Q: What does PBE0 give for Ti on Mg's site next to interstitial H in MgO (Fm-3m)?
A: The transition level above valence band (+3/+2) is 3.08 eV, the transition level above valence band (+2/+1) is 4.10 eV, the transition level above valence band (+1/0) is 4.43 eV and the transition level above valence band (0/-1) is 5.96 eV.

Task: estimate the DD-RSH-CAM result for O on the N site in N2O3Ti3 (#63) (remark: further charges may be stable).
Answer: transition level above valence band (+1/0) 3.23 eV and transition level below conduction band (+1/0) 0.01 eV

Q: What does HSE06 hybrid DFT give for a complex of La at the Hf position and Si at the Hf position in HfO2 (#29) (remark: some electrons of La_Hf–Si_Hf(-3) may be the host's own)?
A: The transition level above valence band (-1/-3) is 5.32 eV and the transition level below conduction band (-1/-3) is 0.77 eV.

Q: What does PBE0 give for a complex of O at the N position and a N interstitial in AlN (remark: O_N–N_i(+3) is lower with its parts further apart; the host may rearrange around O_N–N_i(+3); O_N–N_i(+2) is lower with its parts further apart; the host may rearrange around O_N–N_i(+2))?
A: The transition level above valence band (+3/+2) is 0.50 eV.

Task: estimate the r2SCAN+rVV10 with HSE06 band edges result for Cd on the Cu site in AlCdCuTe3 (#8).
Answer: transition level above valence band (+1/0) 1.49 eV and transition level below conduction band (+1/0) 0.02 eV

Q: What does HSE06 hybrid DFT give for Hg on the Se site in Hg2MgSe3 (#44) (Wyck. 4d, x/a = 0, y/b = 0.16, z/c = 0.25)?
A: The transition level above valence band (+2/+1) is 0.95 eV, the transition level below conduction band (+2/+1) is 0.02 eV, the transition level above valence band (+1/0) is 0.97 eV and the transition level below conduction band (+1/0) is 0.00 eV.

Q: What does HSE06 hybrid DFT give for a K-site vacancy in H6HfK2 (#189) (remark: further charges may be stable)?
A: The transition level above valence band (+3/+1) is 1.35 eV, the transition level below conduction band (+3/+1) is 3.54 eV, the transition level above valence band (+1/-1) is 1.78 eV and the transition level below conduction band (+1/-1) is 3.11 eV.

Q: What does HSE06 hybrid DFT give for As at the Se position in cinnabar-type HgSe?
A: The transition level above valence band (+1/-1) is 0.62 eV and the transition level below conduction band (+1/-1) is 0.80 eV.

Q: What does r2SCAN+rVV10 with HSE06 band edges give for Tl vacancy in Tl3VSe4 (I-43m) (remark: further charges may be stable)?
A: The transition level above valence band (0/-1) is 0.26 eV and the transition level below conduction band (0/-1) is 2.04 eV.

Q: What does r2SCAN+rVV10 with HSE06 band edges give for vanadium at the Bi position in stibnite-type Bi2S3 (4c site (0.01, 0.25, 0.17))?
A: The transition level above valence band (+2/+1) is 0.87 eV, the transition level below conduction band (+2/+1) is 1.12 eV, the transition level above valence band (+1/0) is 1.01 eV, the transition level below conduction band (+1/0) is 0.97 eV, the transition level above valence band (0/-1) is 1.37 eV and the transition level below conduction band (0/-1) is 0.61 eV.

Task: estimate the HSE06 hybrid DFT result for As at the S position in GaS (#187) (2i, frac. coords. 2/3 1/3 0.15).
Answer: transition level above valence band (0/-1) 0.55 eV and transition level below conduction band (0/-1) 1.85 eV

Task: estimate the HSE06 hybrid DFT result for N at the O position in B4O11Sc2Sr2 (#2) (Wyckoff position 1a (0, 0, 0)) (remark: further charges may be stable).
Answer: transition level above valence band (0/-1) 2.54 eV and transition level below conduction band (0/-1) 3.93 eV